DFT (PBEsol) run on TaSnS4 (Cmmm) finished: unit cell volume = 260.9 Å³, number of atoms in the cell = 12
PET-OMAD-S (machine-learned potential) run on Ag3Ga (Pm-3m) finished: unit cell volume = 65.35 Å³, number of formula units Z = 1
rSCAN run on V2Si (I4/mmm) finished: unit cell volume (6 atoms) = 77.33 Å³, volume per atom = 12.89 Å³
DFT-LDA run on InSrNaF6 (P312, No. 149) finished: unit-cell volume = 135.3 Å³, number of atoms in the cell = 9
r2SCAN meta-GGA run on Mg3LuCaLiN4 (P1, No. 1) finished: unit cell volume = 245.4 Å³, number of atoms in the cell = 20
PET-MAD-S 1.6 (machine-learned potential) run on Ta2Nb3P5 (P-6m2) finished: cell volume = 158.7 Å³, number of formula units Z = 1
r2SCAN+rVV10 run on Na3Li2Bi4 (I4/mmm) finished: cell volume (18 atoms) = 457.2 Å³
r2SCAN meta-GGA run on NaCa2CoN3 (Cmcm) finished: unit cell volume = 418.6 Å³, number of atoms in the cell = 28
r2SCAN+rVV10 run on AgLi2As (Cmcm, No. 63) finished: volume of the unit cell (Z = 4) = 280.2 Å³
DFT-LDA run on Ruddlesden-Popper TiSr2O4 (I4/mmm, No. 139) finished: volume of the unit cell (14 atoms) = 181.4 Å³
r2SCAN+U+rVV10 run on SnNiRb2Br6 (Fm-3m, No. 225) finished: unit cell volume (Z = 4) = 1277 Å³
HSE06 hybrid DFT run on Li5AlO4 (P2/m) finished: volume of the unit cell = 77.37 Å³, number of atoms in the cell = 10